Crystal; Symmetry; Theory; Result
Pb3Ge5; P3m1; r²SCAN; "volume of the conventional unit cell 229.5 Å³; number of formula units Z 1"
aluminum tantalate; I41md, tetragonal; MACE-MPA-0 (machine-learned potential); "volume of the conventional unit cell (24 atoms) 255.0 Å³; volume per atom 10.63 Å³"